Calculated properties

orthorhombic BaGeO₃(001) on tetragonal Ba₂ZrO₄(110), coincidence cell 2; r²SCAN+rVV10 with HSE06 band edges; valence offset (film less substrate) -1.69 eV; conduction offset (film less substrate) -0.796 eV
orthorhombic YCuS₂(100) on monoclinic Ga₂O₃(100); r²SCAN+rVV10 with HSE06 band edges; valence offset (film less substrate) 2.72 eV; conduction offset (film less substrate) 1.21 eV
I-42d AgGaTe2(101) on P21/c Ag2SiS3(001); r²SCAN+rVV10 with HSE06 band edges; valence offset (film less substrate) 0.60 eV; conduction offset (film less substrate) -0.85 eV
trigonal GeO₂(101̄0) on aragonite-type LaBO₃(100), coincidence cell 2; r²SCAN+rVV10 with HSE06 band edges; valence offset (film less substrate) -1.70 eV; conduction offset (film less substrate) -3.00 eV
hexagonal WSe₂(0001) on rhombohedral CuAlO₂(011̄2); r²SCAN+rVV10 with HSE06 band edges; valence offset (film less substrate) 0.677 eV; conduction offset (film less substrate) -1.40 eV
P4/nmm SnO(001) on Aem2 Bi2TeO5(100); r²SCAN+rVV10 with HSE06 band edges; valence offset (film less substrate) 2.18 eV; conduction offset (film less substrate) -0.666 eV
Pna21 ZnGeN2(010) on Pmc21 InGaN2(010) [wurtzite (10-10)]; r²SCAN+rVV10 with HSE06 band edges; valence offset (film less substrate) 0.0412 eV; conduction offset (film less substrate) 1.71 eV
orthorhombic LaInO₃(110) on rhombohedral Sb₂Te₃(0001); r²SCAN+rVV10 with HSE06 band edges; valence offset (film less substrate) -1.50 eV; conduction offset (film less substrate) 2.64 eV
monoclinic Bi₂O₃(101̄) on orthorhombic SrBi₂Ta₂O₉(100); r²SCAN+rVV10 with HSE06 band edges; valence offset (film less substrate) 1.24 eV
rhombohedral Bi₂Te₂Se(0001) on cubic InP(111)B; r²SCAN+rVV10 with HSE06 band edges; valence offset (film less substrate) -0.609 eV; conduction offset (film less substrate) -1.69 eV
4H SiC(11-20) on I-43d Bi4Ge3O12(100); r²SCAN+rVV10 with HSE06 band edges; valence offset (film less substrate) 1.00 eV
orthorhombic CsS(011) on α-CdP₂(110); r²SCAN+rVV10 with HSE06 band edges; valence offset (film less substrate) -0.382 eV; conduction offset (film less substrate) 0.204 eV
cubic SiC₂N₄(100) on tetragonal Ca₄Sb₂O(001); r²SCAN+rVV10 with HSE06 band edges; valence offset (film less substrate) -4.32 eV; conduction offset (film less substrate) -0.125 eV
orthorhombic SnS(100) on tetragonal Zn₃P₂(101); r²SCAN+rVV10 with HSE06 band edges; valence offset (film less substrate) -0.958 eV; conduction offset (film less substrate) -0.901 eV
R-3m NaLuS2(10-14) on I-42d CuAlS2(110); r²SCAN+rVV10 with HSE06 band edges; valence offset (film less substrate) -1.14 eV; conduction offset (film less substrate) -1.02 eV
rhombohedral Ga₂O₃(0001) on cubic PbS(111); r²SCAN+rVV10 with HSE06 band edges; valence offset (film less substrate) -3.54 eV
trigonal HfS₂(0001) on tetragonal PtS(110), coincidence cell 2; r²SCAN+rVV10 with HSE06 band edges; valence offset (film less substrate) -1.32 eV; conduction offset (film less substrate) -1.04 eV
orthorhombic ThSe₂(001) on cubic Si(111); r²SCAN+rVV10 with HSE06 band edges; valence offset (film less substrate) -0.352 eV; conduction offset (film less substrate) -0.417 eV
GaSe(0001) (P6₃/mmc) on antifluorite Na₂O(111); r²SCAN+rVV10 with HSE06 band edges; valence offset (film less substrate) -0.62 eV; conduction offset (film less substrate) -2.42 eV
P42/nmc ZrO2(100) on F-43m InSb(110); r²SCAN+rVV10 with HSE06 band edges; valence offset (film less substrate) -3.53 eV; conduction offset (film less substrate) 1.95 eV
F-43m InAs(110) on P-4m2 AlInAs2(100) [zincblende (110)], fit 3; hybrid DFT (HSE06) (remark: this method missed its lab check); valence offset (film less substrate) 0.18 eV; conduction offset (film less substrate) -0.95 eV
cubic MgAl₂O₄(110) on cubic ZnSe(110); r²SCAN+rVV10 with HSE06 band edges; valence offset (film less substrate) -2.79 eV; conduction offset (film less substrate) 2.14 eV
β-KBiS₂(101̄4) on SiC(110) (F4̄3m); r²SCAN+rVV10 with HSE06 band edges; valence offset (film less substrate) -0.811 eV; conduction offset (film less substrate) -1.34 eV
rhombohedral GeSb₂Te₄(0001) on tetragonal HfO₂(101); r²SCAN+rVV10 with HSE06 band edges; valence offset (film less substrate) 3.67 eV; conduction offset (film less substrate) -2.40 eV
tetragonal Th₂N₂Te(102) on orthorhombic MoO₃(100); r²SCAN+rVV10 with HSE06 band edges; valence offset (film less substrate) 3.46 eV; conduction offset (film less substrate) 2.30 eV
triclinic Nb₂Se₉(001) on tetragonal LaOF(001); r²SCAN+rVV10 with HSE06 band edges; valence offset (film less substrate) 0.463 eV; conduction offset (film less substrate) -4.44 eV
Fm-3m KF(100) on Ia-3 Lu2O3(100); r²SCAN+rVV10 with HSE06 band edges; valence offset (film less substrate) -2.71 eV; conduction offset (film less substrate) -0.0236 eV
orthorhombic RuSb₂(110) on cubic Cu₃TaSe₄(110); r²SCAN+rVV10 with HSE06 band edges; valence offset (film less substrate) 0.60 eV; conduction offset (film less substrate) -1.27 eV
P63/mmc AgCoO2(0001) on Cmcm Ta3N5(110); r²SCAN+rVV10 with HSE06 band edges; valence offset (film less substrate) 0.757 eV; conduction offset (film less substrate) 1.32 eV
tetragonal CuGaTe₂(103) on tetragonal AgInS₂(103); hybrid DFT (HSE06) (remark: not checked against measurements); valence offset (film less substrate) 1.10 eV; conduction offset (film less substrate) 0.85 eV
P3121 Te(10-10) on C2/c Bi2Se3O10(11-1); r²SCAN+rVV10 with HSE06 band edges; valence offset (film less substrate) 3.12 eV
antifluorite Na₂O(110) on tetragonal Si₃Ge(112) [diamond structure (110)]; r²SCAN+rVV10 with HSE06 band edges; valence offset (film less substrate) -3.37 eV; conduction offset (film less substrate) -0.603 eV